DFT results

Within r²SCAN, a random mixed crystal of W0.25Au0.75 [Im-3m] (remark: The cell didn't keep the structure that is given, since its atoms lie 0.45 Å (rms) from their sites and it was strained by 13%, so its values are those of a distorted form) is found to have an atomic volume of 17.1 A^3/atom. Within MACE-MPA-0 (machine-learned potential), Cu6SnO8 [Fm-3m] (at p = 1.5 GPa) is found to have an atomic volume of 13.2 A^3/atom. GdNiO2 [P4/mmm] (at 4 GPa) was studied in GGA-PBEsol, where its atomic volume equals 11.3 A^3/atom. Within PET-OMat-S (machine-learned potential), Ca2Rh3Cd [R-3m] is found to have an atomic volume of 19.5 A^3/atom.